{"compound": "α-AgSO₄", "space_group": "C2/c", "method": "DFT-r2SCAN", "cell volume (96 atoms) [Å³]": 1260, "volume per atom [Å³]": 13.13}
{"compound": "La2Al2Se3S", "space_group": "Pm", "method": "DFT-HSE06", "cell volume [Å³]": 187.8, "number of atoms in the cell": 8}
{"compound": "BaMg₂As₂O₈", "space_group": "R3̄", "method": "DFT-r2SCAN", "cell volume (hexagonal axes, Z = 3) [Å³]": 507.0}
{"compound": "Y₃IrNi₂Al₃", "space_group": "P6̄2m", "method": "PET-OMat-S (machine-learned potential)", "cell volume (Z = 1) [Å³]": 168.4, "volume per atom [Å³]": 18.71}
{"compound": "Ti3V2O9", "space_group": "C2/c", "method": "r²SCAN+U", "cell volume (Z = 4) [Å³]": 581.3}
{"compound": "GaIn4N5", "space_group": "Imm2", "method": "DFT-PBEsol", "cell volume (20 atoms) [Å³]": 291.8, "volume per atom [Å³]": 14.59}
{"compound": "Ag3AsSe4", "space_group": "Pmn21", "method": "r²SCAN+rVV10", "cell volume [Å³]": 394.2, "number of formula units Z": 2}
{"compound": "HoMnFeGeC", "space_group": "C2/m", "method": "DFT-r2SCAN", "cell volume [Å³]": 286.6, "number of formula units Z": 4}
{"compound": "ZnSiN₂", "space_group": "R3m", "method": "PET-OMat-S (machine-learned potential)", "cell volume (hexagonal axes, 12 atoms) [Å³]": 129.2}
{"compound": "TiTa₂Nb₂", "space_group": "C2/m", "method": "DFT-PBEsol", "cell volume [Å³]": 173.7, "number of atoms in the cell": 10}
{"compound": "ordered Mg₀.₅Cd₀.₅Y", "space_group": "P4mm", "method": "LAK", "cell volume (4 atoms) [Å³]": 113.8}
{"compound": "NiCu₃", "space_group": "P4/mmm", "method": "DFT (LDA)", "cell volume [Å³]": 42.72, "number of atoms in the cell": 4}
{"compound": "Ba₃Pt₂", "space_group": "R3̄c", "method": "DFT-r2SCAN", "cell volume (hexagonal axes) [Å³]": 1168, "number of formula units Z": 6, "volume per atom [Å³]": 38.94}
{"compound": "Be2Zn3S4Se", "space_group": "R3m", "method": "PET-MAD-S 1.6 (machine-learned potential)", "cell volume (hexagonal axes, 30 atoms) [Å³]": 542.0}
{"compound": "MgCdSi₂As₄", "space_group": "I4̄", "method": "PET-OMAD-S (machine-learned potential)", "cell volume [Å³]": 376.7, "number of formula units Z": 2, "volume per atom [Å³]": 23.55}
{"compound": "Co₅Pd", "space_group": "P4/mmm", "method": "MEAM (force field)", "cell volume (6 atoms) [Å³]": 70.36}